{"compound": "EuYF₅", "space_group": "C2/c, #15", "method": "r²SCAN", "Eu-site Vzz [×10²¹ V/m²]": 8.75, "Eu quadrupolar asymmetry parameter ηQ": 0.38, "absolute value of the nuclear quadrupole coupling constant of europium [MHz]": 191, "highest pure quadrupole resonance frequency of europium [MHz]": 55.8, "Y-site Vzz [×10²¹ V/m²]": 5.43, "Y quadrupolar asymmetry parameter ηQ": 0.32}
{"compound": "Hf₁₂N₁₃", "space_group": "P-1, #2", "method": "r²SCAN", "shear modulus G [GPa]": 171, "tensile modulus [GPa]": 421}
{"compound": "Tl₂PbCr₂O₈", "space_group": "R-3m, #166", "system": "n-type conduction", "method": "HSE06+SOC", "thermoelectric power at 300 K and a carrier density of 1e+18 cm⁻³ [μV K⁻¹]": -594, "thermoelectric power at 300 K and a carrier density of 1e+19 cm⁻³ [μV K⁻¹]": -396, "thermoelectric power at 300 K and a carrier density of 1e+20 cm⁻³ [μV K⁻¹]": -200, "thermoelectric power at 300 K and a carrier density of 1e+21 cm⁻³ [μV K⁻¹]": -40}
{"compound": "W₂Mn₂₁C₆", "space_group": "Fm-3m, #225", "method": "r²SCAN", "partial DOS of W 5d states at EF per eV and W atom": 0.29, "partial DOS of Mn 3d states at EF per eV and Mn atom": 0.47, "partial DOS of C 2p states at EF per eV and C atom": 0.078}
{"compound": "AgCd₂InS₄", "space_group": "I-42m, #121", "system": "at 300 K", "method": "r²SCAN+rVV10", "phonon thermal conductivity (κph) [W m-1 K-1]": 1.8, "isotopically pure κph [W m-1 K-1]": 1.8, "lattice thermal conductivity at a grain size of 100 nm [W m-1 K-1]": 1.3, "lattice thermal diffusivity αL [mm²/s]": 1.2, "CV per unit volume [MJ/(m³ K)]": 1.56, "anharmonic phonon linewidth as a percentage of phonon frequency (weighted by heat capacity)": 2.2}
{"compound": "Sr₇NbSi₂N₉", "space_group": "P2₁/m, #11", "method": "r²SCAN", "bulk modulus B [GPa]": 92}
{"compound": "NH₄RbSO₄", "space_group": "Pnma, #62", "method": "r²SCAN", "minimum N–H interatomic distance [Å]": 1.02, "minimum S–O interatomic distance [Å]": 1.47, "minimum Rb–O interatomic distance [Å]": 2.79}
{"compound": "Ir₄AgCu", "space_group": "Amm2, #38", "system": "+2.4% uniaxial strain along [010], other dimensions held", "method": "GGA-PBEsol", "computed band gap [eV]": 0.00}
{"compound": "Pd₂Si₃", "space_group": "P6₃/mmc, #194", "method": "r²SCAN", "partial DOS of Pd 4d states at EF per eV and Pd atom": 0.15, "partial DOS of Si 3p states at EF per eV and Si atom": 0.23}
{"compound": "Re₆Se₇I₄", "space_group": "R3c, #161", "system": "small electron polaron", "method": "r²SCAN+rVV10", "self-trapping energy [eV]": 0.01, "energy level below the conduction band minimum [eV]": 0.08, "lattice distortion energy [eV]": 0.07}
{"compound": "Mn(IO₃)₂", "space_group": "P2₁, #4", "method": "r²SCAN", "avg. Bader charge (Mn) [e]": 1.63, "avg. Bader charge (I) [e]": 2.68, "avg. Bader charge (O) [e]": -1.17}
{"compound": "alpha-SrSiO₃", "system": "-0.8% biaxial strain in the (100) plane", "method": "HSE", "computed band gap [eV]": 6.45}
{"compound": "C10H7F3N2O2S", "space_group": "P-1", "method": "HSE", "computed smallest direct gap [eV]": 3.61, "computed band gap with SOC [eV]": 3.61}
{"compound": "ZrSHCl", "space_group": "R3m, #160", "system": "two-dimensional (2D) nanosheet, 1 layer", "method": "HSE06+D3", "cleavage energy [J/m²]": 0.29}
{"compound": "KGd(SeO₄)₂", "space_group": "P-3m1, #164", "method": "r²SCAN", "formation energy relative to the convex hull [meV atom⁻¹]": 0.0, "atomisation energy per atom [eV/atom]": 4.37, "density [g/cm3]": 3.77}
{"compound": "C₅H₆N₄O₃", "space_group": "P2₁/c, #14", "method": "r²SCAN+rVV10", "electron effective mass in a direction tilted 2 degrees from the a axis [m_0]": 1.9, "electron m* (∥ b) [m_0]": 10, "electron effective mass at 2° from the normal to the ab plane [m_0]": 34}